First-principles data

Within r²SCAN, ReSm3O7 in #38 is found to have an electron density-of-states effective mass of 7.9 mₑ, an effective density of states at the conduction band edge at 300 K of 5.6e+20 cm⁻³, an energy separation to the next conduction band of the same spin of 0.63 eV, a mh* of 3.1 mₑ, a hole density-of-states effective mass of 3.0 mₑ and an effective DOS Nv (T = 300 K) of 1.3e+20 cm⁻³.

Within r²SCAN, NbSnS2 in #194 is found to have a superconducting energy gap of 0.18 meV, a relative variation of the superconducting energy gap Δ of 170 %, a London penetration depth λL of 57 nm, a superconducting coherence length of 570 nm, a γ (with electron-phonon mass enhancement) of 3.9 mJ/(K² mol of formula units) and a sum of the spin-up and spin-down DOS at the Fermi energy of 0.27 per eV per atom.

Sn2SbTe in #141 was studied in r²SCAN+rVV10, where its zz component of the Sn electric-field-gradient tensor in its principal axis system equals -8.03 ×10²¹ V/m², its (Vxx − Vyy)/Vzz at the Sn site equals 0.77, its zz component of the Sb electric-field-gradient tensor in its principal axis system equals -9.54 ×10²¹ V/m², its (Vxx − Vyy)/Vzz at the Sb site equals 0.00, its magnitude of the Sb quadrupole coupling constant equals 125 MHz and its frequency of the uppermost Sb NQR line equals 37.6 MHz.

Al4Y2Sr6O15 in #5 was studied in r²SCAN, where its centroid of the Sr-projected phonon DOS equals 127 cm-1, its centroid of the Y-projected phonon DOS equals 208 cm-1, its centroid of the Al-projected phonon DOS equals 491 cm-1 and its centroid of the O-projected phonon DOS equals 402 cm-1.

NaHoSe2 in R-3m (at 300 K) was studied in r²SCAN+rVV10, where its wavenumber below which modes carry 50% of the heat in a polycrystal with 100 nm grains equals 71 cm-1 and its wavenumber below which modes carry 90% of the heat in a polycrystal with 100 nm grains equals 146 cm-1.

Within r²SCAN with HSE06 band edges, the Zr/BAs (001) interface (remark: this method failed a lab check: a barrier's change between two contacts on one III–V crystal; this method failed a lab check: a barrier's change between two nitrides or other such compounds on Si or Ge) is found to have a Schottky barrier Φn of 1.03 eV and a Schottky barrier Φp of 0.73 eV.

Within r²SCAN, InCa in #139 is found to have a shear modulus G of 23.9 GPa, a modulus of elasticity of 59.2 GPa, a Poisson ratio of 0.24, a theoretical density of 4.55 g/cm³, an inverse volume compressibility of 38.0 GPa and a universal anisotropy factor AU of 0.68.

Fe6ZnGe in P4/mmm was studied in HSE06 (remark: doubtful: it relaxed to a cell whose proportions differ from the given one's by over 8%), where its wavenumber of the lowest-lying optical phonon at the Brillouin zone centre (negative if imaginary) equals 118.5 cm-1.

Within r²SCAN+rVV10, Zr4BBr6 in Pbam is found to have an average volume of zirconium atoms by Bader partitioning of 14.6 Å^3, an average volume of boron atoms by Bader partitioning of 17.1 Å^3 and an average volume of bromine atoms by Bader partitioning of 32.1 Å^3.

Within DD-r²SCANH, LaScCN2O2 in P3m1 is found to have a calculated lowest direct bandgap of 5.521 eV.

Within r²SCAN, LaCuS2O8 in #164 is found to have a dNN(S–O) of 1.48 Å, a dNN(Cu–O) of 2.22 Å and a dNN(La–O) of 2.53 Å.

Within r²SCAN, HfB2 on AlN(0001) is found to have a specific interfacial energy of 2.53 J m⁻².